Calculated properties

Li3Ti3Ta2Co5Ge5 in R3m, temperature: 600, bands: hse06, doping: 21 by Boltzmann transport at a constant relaxation time (r2SCAN's bands fitted to HSE06's, with spin-orbit coupling) => Seebeck coefficient with 10²¹ holes per cm³ at 600 K from the bands alone 177 μV/K, conductivity mass with 10²¹ holes per cm³ at 600 K 2.45 mₑ, complexity factor with 10²¹ holes per cm³ at 600 K 2.0, peak power factor with holes at 600 K for 10 fs 36.1 μW/(cm K²), peak power factor with holes at 600 K for 10 fs along the best axis 46.5 μW/(cm K²), ratio of the best axis's peak power factor with holes at 600 K to the worst axis's at that doping 2.8